crystal	symmetry	system	theory	remark	result
Zr3MnO	Pm-3m	-3% uniaxial strain along [110], other dimensions held	CHGNet 0.3.0 (machine-learned potential)	without LO-TO splitting	top zone-centre optical mode 419 cm^-1
Na2UI6	R-3, #148	-	r2SCAN+rVV10	-	U-projected spin moment magnitude from a calculation with spin-orbit coupling 1.93 μB
Sr3CaIr2O9	P2_1/c, #14	for T = 300 K	DFT-r2SCAN	-	100 × F_cubic/F_harmonic at classical thermal displacements 15; Γ_4ph as a percentage of Γ_total for heat-carrying phonons 8; coherences' conductivity κC as a percentage of total lattice thermal conductivity 16
Im-3m Li(100) on P4/mmm CoPt(100), fit 4	-	-	r2SCAN+rVV10	-	W_sep 3.30 J/m²; shortest interfacial contact distance 2.49 angstrom; contact potential -1.65 eV